crystal; space group; functional; remark; result
MoIr₃Al₂; P4/mmm; HSE12s; -; unit-cell volume (6 atoms) 81.43 Å³
CaNiSn; P4/nmm; LDA; -; "unit-cell volume 125.8 Å³; number of formula units Z 2; volume per atom 20.96 Å³"
Hf3Au; Pm-3n; BEEF-vdW; -; "unit-cell volume 164.5 Å³; number of formula units Z 2; volume per atom 20.57 Å³"
KNa₂Sb; Fm3̄m; MS0; -; "unit-cell volume 453.4 Å³; number of formula units Z 4"
LiHgC12; P6/mmm; PBE; doubtful; unit-cell volume (Z = 1) 194.1 Å³
Co₆Ga₄Sn₃Ge; C2; r2SCAN; -; "unit-cell volume (28 atoms) 404.7 Å³; volume per atom 14.45 Å³"
Ba2NF; R-3m; vdW-DF2; -; "unit-cell volume (hexagonal axes) 294.1 Å³; number of atoms in the cell 12; volume per atom 24.51 Å³"
YMoO4; C2/c; PBEsol; -; "unit-cell volume 285.8 Å³; number of formula units Z 4"
corundum-type In₂O₃; R3̄c; MACE-MPA-0 (machine-learned potential); -; unit-cell volume (hexagonal axes, 30 atoms) 397.1 Å³
HfZrMo₂Ge₂; I4mm; r²SCAN+SOC; -; "unit-cell volume 210.3 Å³; number of atoms in the cell 12"
Li₃LaAg₄; Im3̄m; PW91; -; "unit-cell volume (Z = 2) 327.4 Å³; volume per atom 20.46 Å³"
Si₄GeSn₃; Amm2; r2SCAN; -; "unit-cell volume 409.1 Å³; number of formula units Z 2"
Zn₁₀Ni₃O₁₆; Cmce; r²SCAN+U; -; unit-cell volume (116 atoms) 1160 Å³
Rb₂Mg₂SbBi; P4mm; PBEsol; -; "unit-cell volume 205.0 Å³; number of formula units Z 1; volume per atom 34.17 Å³"
cubic HfO2; Fm-3m; r2SCAN; -; "unit-cell volume (Z = 4) 129.5 Å³; volume per atom 10.79 Å³"
AgGa₃; Cmmm; SevenNet-l3i5 (machine-learned potential); doubtful: it relaxed to a cell whose proportions differ from the given one's by over 8%; "unit-cell volume (8 atoms) 150.4 Å³; volume per atom 18.80 Å³"
β-Al₂TiO₅; -; r²SCANh; -; "unit-cell volume 322.2 Å³; number of atoms in the cell 32; volume per atom 10.07 Å³"
Ti2TaVSi4; Pmmm; revTPSS; -; "unit-cell volume 112.9 Å³; number of formula units Z 1; volume per atom 14.11 Å³"
ilmenite-type ZnMnO₃; -; r²SCAN+U; -; unit-cell volume (hexagonal axes, 30 atoms) 293.1 Å³
HfSSe; C2/m; r²SCAN+D3(BJ); -; "unit-cell volume 285.7 Å³; number of atoms in the cell 12"
LaNiGa₂; Cmcm; r2SCAN; -; "unit-cell volume 308.5 Å³; number of formula units Z 4"
CsTa(PO₄)₂; R3̄; r2SCAN; -; "unit-cell volume (hexagonal axes) 598.7 Å³; number of formula units Z 3"
Mn₂ZrTiO₆; R3; rigid-ion Morse (force field); not the ground state; "unit-cell volume (hexagonal axes) 352.1 Å³; number of formula units Z 3"
CsMnP; P4/nmm; PBEsol; -; "unit-cell volume 175.5 Å³; number of formula units Z 2; volume per atom 29.26 Å³"
GdOs₃B₂; P6/mmm; r2SCAN; -; "unit-cell volume 80.40 Å³; number of formula units Z 1"
Y₄Co₄InGa; C2/m; MACE-MPA-0 (machine-learned potential); -; "unit-cell volume 384.0 Å³; number of atoms in the cell 20; volume per atom 19.20 Å³"
La2RhPtP2; P-6m2; r2SCAN; -; "unit-cell volume 125.5 Å³; number of atoms in the cell 6"
SrSnTi₂O₆; P4/mmm; MACE-MPA-0 (machine-learned potential); -; "unit-cell volume 122.7 Å³; number of atoms in the cell 10; volume per atom 12.27 Å³"
Ba₂Cu₃Ag; Cm; r2SCAN; -; "unit-cell volume 311.5 Å³; number of atoms in the cell 12"
ZrSc₃Mo₆Cr₂; R3m; r2SCAN; -; "unit-cell volume (hexagonal axes) 622.2 Å³; number of formula units Z 3"
KLi3Nb4O8; P-3m1; r2SCAN; -; "unit-cell volume 164.5 Å³; number of atoms in the cell 16; volume per atom 10.28 Å³"
Al₂CO; P6̄m2; PBE; -; unit-cell volume (4 atoms) 42.89 Å³